r2SCAN+rVV10 gives Y$_2$(CO$_3$)$_2$(C$_2$O$_4$)·2H$_2$O (Cmcm) a formation energy of -1.9 eV per atom.